We ran r2SCAN on Mg2Pd5Bi (Pbam, No. 55) and found that its product of resistivity and electron mean free path along the least favourable axis is 24.1 ×10⁻¹⁶ Ω m².
When CaO3 (Aea2, No. 41) is calculated with MACE-MPA-0 (machine-learned potential), the polycrystalline shear modulus in the Voigt-Reuss-Hill approximation is 30.29 GPa, the VRH-averaged elastic modulus E is 80.69 GPa, the polycrystalline Poisson's ratio ν (Hill average) is 0.332, the polycrystalline P-wave velocity is 6.425 km/s, the vt (polycrystal) is 3.223 km/s and the elastic-constant Debye temperature TD is 463.3 K.